TbInF4 (space group P3m1, trigonal) was studied in r²SCAN, where its volume of the unit cell equals 101.4 Å³ and its number of formula units Z equals 1. MnPtPdNi (space group Pmmm, orthorhombic) was studied in PET-OMat-S (machine-learned potential), where its conventional cell volume (4 atoms) equals 55.51 Å³ and its volume per atom equals 13.88 Å³. BaRuIn3 (space group Pm-3m) was studied in r²SCAN, where its conventional cell volume equals 139.4 Å³, its number of atoms in the cell equals 5 and its volume per atom equals 27.89 Å³. ordered Hf0.5Zr0.5Mo (space group Fm-3m, cubic) was studied in GGA-PBEsol, where its volume of the conventional unit cell (16 atoms) equals 285.2 Å³. Ni5Ga3 (space group Cmmm) was studied in GGA-PBEsol, where its volume of the conventional unit cell equals 182.9 Å³, its number of formula units Z equals 2 and its volume per atom equals 11.43 Å³. Within GGA-PBEsol, PrGaO3 (praseodymium gallate) (space group R-3c, rhombohedral) is found to have a volume of the conventional unit cell (hexagonal axes, 30 atoms) of 346.2 Å³. Ti2In (space group P-3m1, trigonal) was studied in r²SCAN, where its conventional cell volume (Z = 2) equals 112.0 Å³. CdGaAsS (space group R3m, rhombohedral) was studied in r²SCAN, where its volume of the conventional unit cell (hexagonal axes) equals 287.4 Å³ and its number of formula units Z equals 3. Fe2TeSeS2 (space group Pm, monoclinic) was studied in r²SCAN, where its volume of the unit cell equals 98.44 Å³ and its number of formula units Z equals 1. chalcopyrite CuBSe2 was studied in r²SCAN, where its unit-cell volume equals 270.2 Å³, its number of formula units Z equals 4 and its volume per atom equals 16.89 Å³. RbMgAuS2 (space group Cmme, orthorhombic) was studied in SOGGA, where its volume of the unit cell (20 atoms) equals 490.2 Å³. InGaTe3 (space group Cmc21, orthorhombic) was studied in DFT-LDA, where its cell volume equals 618.2 Å³ and its number of formula units Z equals 4. WNb2Ge2Si4 (space group C2/m, monoclinic) was studied in GGA-PBEsol, where its volume of the unit cell (18 atoms) equals 262.7 Å³ and its volume per atom equals 14.60 Å³. Be4TeS3 (space group P-43m, cubic) was studied in rSCAN, where its volume of the unit cell equals 130.6 Å³ and its number of formula units Z equals 1. K4SeTe (space group R-3m, rhombohedral) was studied in DFT-LDA, where its unit cell volume (hexagonal axes) equals 683.8 Å³ and its number of formula units Z equals 3. LuAlTa2O8 (space group Imm2, orthorhombic) was studied in HSE, where its cell volume (Z = 2) equals 277.0 Å³.